DFT results

When Mg6S3SeTe2 (Cm) is calculated with PET-OMat-S (machine-learned potential), the volume of the unit cell is 651.3 Å³ and the number of atoms in the cell is 24.